Compound; Symmetry; Case; Functional; Result; expt.
trigonal Ga2SrH2; P-3m1, #164; -; DFT (r2SCAN); "E_hull 0.0 meV/atom; cohesion energy 2.94 eV/atom; DOS at E_F 0.03 per eV per atom; bare electronic specific heat coefficient γ 0.40 mJ/(mol K²); mass density 4.86 g/cc"; -
AgCu2O4; Imma; -0.5% biaxial strain in the (010) plane; PBEsol+DMFT; electronic heat capacity coefficient 11.396 mJ/(mol K²); -
MgAg2Sb; P4/mmm; -; DFT (r2SCAN); "E_hull 104 meV/atom; cohesion energy 2.61 eV/atom; DOS at E_F 0.22 per eV per atom; bare electronic specific heat coefficient γ 2.04 mJ/(mol K²); mass density 7.55 g/cc; SOC-corrected formation energy -0.110 eV/atom"; -
Hf2Rh3Ir3; Pmmm; -; DFT (r2SCAN); "E_hull 1 meV/atom; cohesion energy 7.12 eV/atom; DOS at E_F 0.72 per eV per atom; bare electronic specific heat coefficient γ 13.52 mJ/(mol K²); mass density 17.01 g/cc; SOC-corrected formation energy -0.817 eV/atom"; -
tetragonal Au2Ti; I4/mmm, #139; +2.4% biaxial strain in the (100) plane, other dimensions held; PBEsol+DMFT; electronic heat capacity coefficient 9.354 mJ/(mol K²); -
hexagonal Sn3Ti5As; P63/mcm, #193; -; DFT (r2SCAN); "E_hull 0.0 meV/atom; cohesion energy 4.59 eV/atom; DOS at E_F 0.51 per eV per atom; bare electronic specific heat coefficient γ 10.71 mJ/(mol K²); mass density 6.81 g/cc; SOC-corrected formation energy -0.587 eV/atom"; -
CsCoRuP2; I-4m2; -; DFT (r2SCAN); "E_hull 0.0 meV/atom; cohesion energy 4.37 eV/atom; DOS at E_F 0.33 per eV per atom; bare electronic specific heat coefficient γ 3.90 mJ/(mol K²); mass density 5.51 g/cc"; -
orthorhombic carborundum (SiC); I212121, #24; -; DFT (PBEsol); "lowest zone-center optical phonon frequency (negative if imaginary) 223.5 cm-1; α_V/3 (300 K) 2.246 10⁻⁶/K; Grüneisen coefficient at a temperature of 300 K 0.543; C_p(300 K) 31.00 J/(mol K); entropy at 298.15 K 23.42 J/(mol K)"; SiC (phase not stated): linear thermal expansion coefficient = 4.3 10⁻⁶/K, Grüneisen parameter = 0.76 (high-temperature value, thermal expansion), heat capacity = 28 J/(mol K), standard entropy = 3.97 cal/(mol K) (298 K)
tetragonal Ga2AlPdNi4; P4/mmm, #123; -; PBEsol+DMFT; electronic heat capacity coefficient 12.080 mJ/(mol K²); -
cubic Ga2Mg6N; Fm-3m, #225; -; PET-OMAD-S (machine-learned potential); "lowest zone-center optical phonon frequency (negative if imaginary) 79.32 cm-1; α_V/3 (300 K) 19.06 10⁻⁶/K; Grüneisen coefficient at a temperature of 300 K 1.472; C_p(300 K) 207.45 J/(mol K); entropy at 298.15 K 262.44 J/(mol K)"; -
α-beryllium monoxide (BeO); -; -; DFT (r2SCAN); "α_V/3 (300 K) 4.479 10⁻⁶/K; Grüneisen coefficient at a temperature of 300 K 0.959; C_p(300 K) 25.78 J/(mol K); entropy at 298.15 K 13.768 J/(mol K)"; linear thermal expansion coefficient = 7.5 10⁻⁶/K (100% pure), Grüneisen parameter = 1.27 (bromellite, 298 K), heat capacity = 25.76 J/(mol K) (300 K), standard entropy = 13.8 J/(mol K) (298 K)
B2 nickel monoaluminide (NiAl); Pm-3m, #221; -; PBEsol+DMFT; electronic heat capacity coefficient 1.992 mJ/(mol K²); -
Y6Rh5Cu; Cmmm; -; PBEsol+DMFT; electronic heat capacity coefficient 17.45 mJ/(mol K²); -
orthorhombic CuNa2SbS4; Amm2, #38; -; PBEsol+DMFT; electronic heat capacity coefficient 8.512 mJ/(mol K²); -
hexagonal gadolinium scandium oxide (GdScO3); P63cm, #185; -; harmonic phonons (r2SCAN, with PBEsol's Born charges); "ω_upper/ω_lower of the lowest phonon gap (r2SCAN, 1 if none) 1; zero-point energy (r2SCAN) 61.5 meV/atom; harmonic vibrational entropy at 298 K from r2SCAN 99.0 J/(mol K); C_v (r2SCAN, harmonic, T = 298 K) 99.0 J/(mol K)"; -
hexagonal ZnAuY; P-62m, #189; -; DFT (r2SCAN); "E_hull 8 meV/atom; cohesion energy 3.75 eV/atom; DOS at E_F 0.63 per eV per atom; bare electronic specific heat coefficient γ 4.47 mJ/(mol K²); mass density 9.46 g/cc; SOC-corrected formation energy -0.774 eV/atom"; -
rhombohedral Ru3FeLa2; R-3m, #166; -; DFT (r2SCAN); "E_hull 63 meV/atom; cohesion energy 5.34 eV/atom; DOS at E_F 0.93 per eV per atom; bare electronic specific heat coefficient γ 13.08 mJ/(mol K²); mass density 9.46 g/cc"; -
orthorhombic YSc4N5; Immm, #71; -; PET-OMAD-S (machine-learned potential); "lowest zone-center optical phonon frequency (negative if imaginary) 159.4 cm-1; α_V/3 (300 K) 8.515 10⁻⁶/K; Grüneisen coefficient at a temperature of 300 K 1.805; C_p(300 K) 196.4 J/(mol K); entropy at 298.15 K 169.5 J/(mol K)"; -
tetragonal CuZr2Mg; P4mm, #99; -; DFT (r2SCAN); "E_hull 33 meV/atom; cohesion energy 4.32 eV/atom; DOS at E_F 0.48 per eV per atom; bare electronic specific heat coefficient γ 4.52 mJ/(mol K²); mass density 5.63 g/cc"; -
WNi2Cu; P4/mmm; -; PBEsol+DMFT; electronic heat capacity coefficient 6.052 mJ/(mol K²); -
rhombohedral Mn4YS8; R-3m, #166; -; DFT (r2SCAN); "E_hull 66 meV/atom; cohesion energy 4.23 eV/atom; DOS at E_F 0.46 per eV per atom; bare electronic specific heat coefficient γ 14.0 mJ/(mol K²); mass density 3.44 g/cc"; -
monoclinic ZnCoY3; C2/m, #12; -; DFT (r2SCAN); "E_hull 89 meV/atom; cohesion energy 3.83 eV/atom; DOS at E_F 0.90 per eV per atom; bare electronic specific heat coefficient γ 10.65 mJ/(mol K²); mass density 5.37 g/cc"; -
tetragonal In3As2P; I-4m2, #119; -; DFT (PBEsol); "lowest zone-center optical phonon frequency (negative if imaginary) 48.67 cm-1; α_V/3 (300 K) 4.916 10⁻⁶/K; Grüneisen coefficient at a temperature of 300 K 0.609; C_p(300 K) 140.94 J/(mol K); entropy at 298.15 K 221.34 J/(mol K)"; -
tetragonal Sn5La8Te; I-4, #82; -; DFT (r2SCAN); "E_hull 16 meV/atom; cohesion energy 4.60 eV/atom; DOS at E_F 0.70 per eV per atom; bare electronic specific heat coefficient γ 23.1 mJ/(mol K²); mass density 6.44 g/cc; SOC-corrected formation energy -1.034 eV/atom"; -